compound, space group, functional, remark, result
FrAlS₃, P2₁/c, r²SCAN+rVV10, -, unit cell volume (Z = 4) 575.2 Å³
Ba₂Sc₂SnS₆, P-1, r²SCAN, -, cell volume V (Z = 2) 567.4 Å³
Ag5NBr2, R-3m, MACE-MPA-0 (machine-learned potential), -, unit cell volume (hexagonal axes) 522.8 Å³; number of atoms in the cell 24
EuRe4B4, P42212, GGA-PBE, -, unit cell volume (18 atoms) 235.4 Å³
WMo, P21/m, GAM, -, volume of the conventional unit cell 63.33 Å³; number of atoms in the cell 4
Rh4Be3Si, Im-3m, r²SCAN, -, unit cell volume 176.6 Å³; number of formula units Z 2
Ca2HgSn, I4/mmm, GGA-PBEsol, -, volume of the conventional unit cell (8 atoms) 215.6 Å³; volume per atom 26.95 Å³
Hf₂ZrVO₈, Cmmm, r²SCAN, -, unit cell volume 284.7 Å³; number of atoms in the cell 24; volume per atom 11.86 Å³
Mn2Al3Si3O11(OH)3, P21/m, "PBEsol, at 300 K with vibrations, on the crystal relaxed again in that", -, conventional cell volume 457.0 Å³; number of atoms in the cell 50
TiVSi4, F222, MACE-MPA-0 (machine-learned potential), -, volume of the conventional unit cell (Z = 4) 317.3 Å³; volume per atom 13.22 Å³
Au6Si, R-3, GGA-PBEsol, -, cell volume (hexagonal axes) 352.6 Å³; number of atoms in the cell 21
MgGeN₂, R-3m, GGA-PBEsol, -, unit-cell volume (hexagonal axes) 113.7 Å³; number of atoms in the cell 12
ZnIn₃AsTe₄, P1, SCAN+rVV10, -, unit cell volume (9 atoms) 288.8 Å³; volume per atom 32.09 Å³
Ag2Zn2In2TeSe5, P1, r²SCAN, -, unit cell volume 325.8 Å³; number of formula units Z 1
A-site-ordered spinel CuInCr₄S₈, -, r²SCAN, -, cell volume (56 atoms) 1022 Å³
Ti4GeSi7, C2, WC, -, cell volume 339.5 Å³; number of atoms in the cell 24
Tl₁₂CuIn₁₃Se₂₆, R3, r²SCAN, -, "conventional cell volume (hexagonal axes, Z = 3) 4267 Å³"
Sn₂NO, R-3m, SevenNet-0 (machine-learned potential), -, "unit cell volume (hexagonal axes, 12 atoms) 188.1 Å³"
Kr, Fm-3m, rVV10, -, unit cell volume 168.0 Å³; number of atoms in the cell 4
CsClF₆, R-3, DFT-LDA, -, unit cell volume (hexagonal axes) 363.2 Å³; number of atoms in the cell 24
CaZn2PBr3, Pm, optPBE-vdW, doubtful: it relaxed to a cell whose proportions differ from the given one's by over 8%, volume of the unit cell 210.4 Å³; number of formula units Z 1
TaFeAuAl, F-43m, PET-OMat-S (machine-learned potential), not the ground state, unit cell volume (16 atoms) 249.2 Å³
Li₄SiO₄, Cmcm, r²SCAN, -, unit-cell volume (Z = 4) 321.1 Å³; volume per atom 8.920 Å³
Na₃PaO₄, Cmmm, r²SCAN, -, volume of the unit cell (Z = 2) 221.9 Å³; volume per atom 13.87 Å³
MoTaNbC₃, P4mm, GGA-PBEsol, -, cell volume V 128.5 Å³; number of atoms in the cell 12
Ga₂At₃, I4₁/amd, DFT-LDA, -, cell volume 693.9 Å³; number of formula units Z 4
Al₆Ge, R-3, r²SCAN, -, "conventional cell volume (hexagonal axes, Z = 3) 340.4 Å³"
Ba2Co3O7, P-421m, r²SCAN+U, -, unit cell volume 388.1 Å³; number of formula units Z 2
SrN₂, Immm, r²SCAN, -, conventional cell volume 100.4 Å³; number of atoms in the cell 6; volume per atom 16.73 Å³
wurtzite ZnS, P63mc, PBE0, -, unit cell volume 79.68 Å³; number of atoms in the cell 4
InBN₂, R3, PET-OMAD-S (machine-learned potential), -, "volume of the unit cell (hexagonal axes, Z = 9) 439.0 Å³"
Ni₂GeSi, P2₁, GGA-PBEsol, -, conventional cell volume 95.40 Å³; number of formula units Z 2; volume per atom 11.92 Å³